{"compound": "ordered BeSnAs1.5P0.5", "space_group": "C2", "system": "V_As, position 2a, x/a = 0, y/b = 0.8, z/c = 0", "method": "DFT-HSE06", "E(+1/0) - E_VBM [eV]": 0.63, "E_CBM - E(+1/0) [eV]": 0.73, "E(0/-1) - E_VBM [eV]": 0.89, "E_CBM - E(0/-1) [eV]": 0.47}
{"compound": "monoclinic Ga2O3", "system": "Ca_Ga–V_Ga center", "method": "PBE0", "remark": "Ca_Ga–v_Ga(-3) may not be converged; Ca_Ga–v_Ga can rearrange into a lower defect", "E(-1/-3) - E_VBM [eV]": 2.85}
{"compound": "C10H8Cl4O6Pb", "space_group": "C2/c", "system": "N_O, 8f site, fractional coordinates 0.12, 0.09, 0.71", "method": "DFT-HSE06", "E(+1/0) - E_VBM [eV]": 0.64, "E_CBM - E(+1/0) [eV]": 4.03, "E(0/-1) - E_VBM [eV]": 1.89, "E_CBM - E(0/-1) [eV]": 2.79}
{"compound": "CaZnOS", "space_group": "P63mc", "system": "V_Zn", "method": "DD-RSH-CAM", "remark": "further charges may be stable", "E(-1/-2) - E_VBM [eV]": 2.42, "E_CBM - E(-1/-2) [eV]": 2.55}
{"compound": "ordered ZnSe0.5S0.5", "space_group": "P3m1", "system": "V_Zn, position 1a, x/a = 0, y/b = 0, z/c = 0", "method": "DFT-HSE06", "E(+2/0) - E_VBM [eV]": 0.29, "E_CBM - E(+2/0) [eV]": 2.37, "E(0/-1) - E_VBM [eV]": 0.46, "E_CBM - E(0/-1) [eV]": 2.20, "E(-1/-2) - E_VBM [eV]": 0.62, "E_CBM - E(-1/-2) [eV]": 2.04}
{"compound": "2H-WSe2", "space_group": "P63/mmc", "system": "interstitial Na", "method": "r2SCAN+rVV10 with HSE06 band edges", "E(+1/0) - E_VBM [eV]": 1.45, "E_CBM - E(+1/0) [eV]": 0.06}
{"compound": "α-Al2O3", "space_group": "R-3c", "system": "Ge on Al's site next to interstitial O", "method": "DFT-HSE06", "E(+2/+1) - E_VBM [eV]": 1.01, "E_CBM - E(+2/+1) [eV]": 7.10, "E(+1/-1) - E_VBM [eV]": 3.73, "E_CBM - E(+1/-1) [eV]": 4.38, "E(-1/-3) - E_VBM [eV]": 6.02, "E_CBM - E(-1/-3) [eV]": 2.08}
{"compound": "YSeF", "space_group": "P21/m", "system": "H_i", "method": "r2SCAN with HSE06 band edges", "E(+1/-1) - E_VBM [eV]": 1.65, "E_CBM - E(+1/-1) [eV]": 1.40}